Calculated properties

BiIn₄Te₃ (space group I4/mmm), interstitial Be (Beᵢ) by r2SCAN+rVV10 => single-atom beryllium binding energy in the host -1.30 eV, ΔV on adding one Be atom 24.4 Å³, net cell magnetic moment change ΔM for one added Be atom 0.00 μB